We ran r2SCAN+rVV10 and r2SCAN on wurtzite InP and found that its maximum longitudinal piezoelectric modulus e is 0.08 C/m², its effective d33 along the optimum direction is 1.1 pC/N, its maximum shear piezoelectric coefficient d is 2.5 pC/N, its magnitude of dh is 0.6 pC/N, its max. longitudinal piezo voltage constant g is 10.6 mV m/N and its maximum thickness-mode electromechanical coupling coefficient k_t² is 0.1 %.

We ran r2SCAN+rVV10 on Al5CuTe8 (space group C2, No. 5) (at a temperature of 600 K) and found that its third- to second-order force ratio F3/F2 in percent at classical thermal displacements is 26, its four-phonon scattering as a percentage of all scattering of heat-carrying phonons is 16 and its percentage of κ_lat carried by phonon coherences is 5.

We ran hybrid DFT (HSE06) on Ba2BiKO5 (space group Immm, No. 71) (under biaxial strain of -1.5% in the (010) plane) and found that its theoretical E_gap is 3.21 eV.

When ScIrB4 (space group Pbam) is calculated with DFT (r2SCAN), the ⟨q_Bader⟩(Sc) is 1.73 e, the ⟨q_Bader⟩(Ir) is -0.41 e and the ⟨q_Bader⟩(B) is -0.33 e.

We ran r2SCAN+rVV10 on amorphous Ge30Si30Se40 (remark: a learned potential made the glass) and found that its dens. is 3.98 g/cc.

We ran r2SCAN+rVV10 on Cu4Ge4Li7Mg (space group P-43m, No. 215) and found that its smallest principal plasma frequency ħω_p is 6.11 eV, its middle principal plasma frequency normalised by the highest is 1, its planar-surface αs is 35 %, its daylight transmittance at a film thickness of 10 nm is 87 %, its negative of the ratio of the real to the imaginary part of the permittivity at 633 nm is 1.62 and its reflectance (633 nm) is 60 %.

We ran r2SCAN+rVV10 on AgCuZnSnSe4 (space group I-4) (at 300 K) and found that its phonon thermal conductivity (κph) is 1.9 W/mK, its isotopically pure lattice thermal conductivity is 1.9 W/mK, its κ_lat (grain size 100 nm) is 1.1 W/mK, its thermal diffusivity α (lattice only) is 1.2 mm²/s, its volumetric heat capacity at constant volume is 1.63 MJ/(m³ K) and its anharmonic linewidth/frequency (heat-capacity-weighted, %) is 4.6.

When Fe2GaNi5 (space group Fmmm, No. 69) is calculated with DFT (r2SCAN), the elastic shear modulus is 83.9 GPa, the E is 220 GPa, the Poisson's ratio ν is 0.31, the mass per unit volume is 8.82 g/cc, the bulk modulus is 196 GPa and the universal anisotropic index is 1.2.

When a film of tetragonal MoO2(100) on MgWO4(010) is calculated with r2SCAN+rVV10, the shortest nearest-neighbor distance across the interface is 1.91 Å and the interfacial dipole energy is 1.42 eV.

When NiPtAl2 (space group P4/mmm) is calculated with DFT (r2SCAN), the hyperbolic window width is 0.00 eV and the mean interband ε″ (800–2500 nm) is 14.

We ran DFT (r2SCAN) on the (10-10) surface of Zn35VO36 (space group P3m1) and found that its surface energy is 1.08 J/m².

When IrPS (space group P2_13, No. 198) (at a temperature of 300 K) is calculated with DFT (r2SCAN), the median mean free path (MFP) of heat-conducting phonons is 270 nm, the median vg of heat-carrying phonons is 3.4 km s⁻¹ and the median relaxation time τ of the heat carriers is 69 ps.